1. BaLa2Te4 (space group I-42d): r2SCAN+rVV10 shear modulus 26 GPa, Young's modulus (Y) 66 GPa
2. Ca3Al2(SO4)(OH)2F8·2H2O (space group C2/c): DFT (r2SCAN) shear modulus 32.2 GPa, Young's modulus (Y) 83.2 GPa, Poisson coefficient 0.29, density 2.75 g/cm3, K 64.9 GPa, universal anisotropy index A^U 0.61 [experiment: density = 2.738 g/cm³ (creedite, single crystal, calculated from X-ray cell)]
3. Cd2HgRb2Te4 (space group I222): r2SCAN+rVV10 shear modulus 8 GPa, Young's modulus (Y) 20 GPa
4. Zn4Pd3Co (space group I4/mmm): DFT (r2SCAN) shear modulus 56 GPa, Young's modulus (Y) 149 GPa
5. palladium diphosphide (PdP2) (space group C2/c): DFT (r2SCAN) shear modulus 65.6 GPa, Young's modulus (Y) 167 GPa, Poisson coefficient 0.27, density 5.52 g/cm3, K 107 GPa, universal anisotropy index A^U 2.2 [experiment: density = 5.631 g/cm³ (NiP2 type, calculated from the unit cell)]
6. sulvanite Cu3NbTe4 (space group P-43m): r2SCAN+rVV10 shear modulus 25.1 GPa, Young's modulus (Y) 61.8 GPa, Poisson coefficient 0.23, density 6.40 g/cm3, K 38.1 GPa, universal anisotropy index A^U 0.00
7. Ga2Co3Mn3 (space group Pmmm): DFT (r2SCAN) shear modulus 57.6 GPa, Young's modulus (Y) 146 GPa, Poisson coefficient 0.26, density 7.82 g/cm3, K 99.4 GPa, universal anisotropy index A^U 5.7
8. NiReSiP (space group P63mc): DFT (r2SCAN) shear modulus 87 GPa, Young's modulus (Y) 229 GPa